Simulation summary

According to HSE06 defect energies in mass action, a 4H-SiC sample with 10^18 aluminum impurity atoms per cubic centimeter, grown at an anion share of 1 and a temperature of 1400 °C (remark: an upper limit) has a decimal logarithm of the compensation charge density in cm⁻³ of 12.

According to r2SCAN, 10^20.6 cm⁻³ Nb-doped WS$_2$ from growth at 675 °C and anion share 0.1 (remark: an upper limit) has a decimal logarithm of the compensation charge density in cm⁻³ of 12.

At the r2SCAN level, Si, doped with 10^20.4 cm⁻³ B, grown at 1200 °C with 10^−4 bar of hydrogen, annealed at 600 °C (remark: an upper limit) shows a decimal logarithm of the compensation charge density in cm⁻³ of 12.